Computed values

DFT-HSE06 predicts that substitutional aluminum on the tin site (Al_Sn) in hafnium tin oxide HfSnO4 [Cmmm] (remark: further charges may be stable) has a transition level above valence band (+1/0) of 0.56 eV, a transition level below conduction band (+1/0) of 3.56 eV, a transition level above valence band (0/-1) of 0.61 eV and a transition level below conduction band (0/-1) of 3.51 eV.
r2SCAN+U predicts that the strontium manganese molybdenum oxide Sr3Mn2MoO9 [P-3m1] has a site moments (Mn) of 3.45 μB and a site moments (Mo) of 0.06 μB.
DFT-r2SCAN predicts that the rubidium thallium beryllium fluoride RbTlBe2F6 [Imma] has an energy above hull of 48 meV/atom, a cohesive energy of 4.67 eV/atom, a density of 4.61 g/cm³ and a formation energy with spin-orbit coupling of -3.077 eV/atom.
r2SCAN+rVV10 gives Sc2OCl2 [C2/m] a mean Bader basin volume (Sc) of 14.4 Å³, a mean Bader basin volume (O) of 12.7 Å³ and a mean Bader basin volume (Cl) of 28.2 Å³.
r2SCAN+rVV10 predicts that Sr5As2P6 [C2/m] (600 K) has a cubic forces at classical thermal displacements percent of harmonic of 26, a four phonon percent of heat carrying phonons scattering of 14 and a tunnelling percent of conductivity of 12.
DFT-PBEsol gives Hf2Pd3Pt3 [Fmmm] a bulk modulus of 231 GPa.
TASK predicts that Ru4Cu3Ag2 [Imm2] (at 8 GPa) has a density of states within about 0.2 eV of the Fermi level of 0.818 states/eV per atom.
PBEsol+DMFT gives a neutral niobium-on-tungsten antisite defect (Nb_W) in NbWMn4 intermetallic [F-43m] (calculated in a cell of 24 atoms) a largest lasting moment of a d shell in the paramagnet of 0.767 μB and a largest instantaneous moment of a d shell of 2.172 μB.
DFT-PBEsol gives half-Heusler ZrPtPb a volume of 22.1 Å³ per atom.
DFT-HSE06 predicts that Eu(SO4)(OH) [P21/c] has a theoretical least direct gap of 3.07 eV.
PET-OMAD-S (machine-learned potential) predicts that BaSr3Ni4Si4 [I4mm] (+1.5% biaxial strain in the (100) plane) has a lowest optical phonon at the zone centre (negative if imaginary) of 49.40 cm⁻¹.
DFT-r2SCAN predicts that SrCu3Ga2 intermetallic [Cmcm] has an absorption of a small sphere in water (400 to 700 nm) of 21 μm²/μm³ and an absorption of a small sphere in water (700 to 1350 nm) of 4.9 μm²/μm³.
DFT-r2SCAN predicts that the barium palladium neptunium sulfide BaPdNpS3 [P21/m] has a field gradient Vzz (Ba) of -6.36 ×10²¹ V/m², a field gradient's asymmetry (Ba) of 0.09, a quadrupole coupling size (Ba) of 36.3 MHz and a highest NQR line (Ba) of 18.2 MHz.
DFT-r2SCAN gives the lanthanum titanium nitride LaTiN2 [Pmmn] a plasma frequency of 3.60 eV, a rms Fermi velocity of 4.21 ×10⁵ m/s, a resistivity times mean free path of 17.3 ×10⁻¹⁶ Ω m², a lowest plasma frequency of 3.07 eV, a highest plasma frequency of 3.90 eV and a resistivity times mean free path along best axis of 15.2 ×10⁻¹⁶ Ω m².
r2SCAN+rVV10 predicts that LiAlP2S6 [C2/c] has an energy above hull of 7 meV/atom, a cohesive energy of 3.86 eV/atom and a density of 2.34 g/cm³.
DFT-r2SCAN gives the calcium copper fluoride CaCu2F9 [P321] a mean on site force constant (Ca) of 120 N/m, a mean on site force constant (Cu) of 439 N/m and a mean on site force constant (F) of 112 N/m.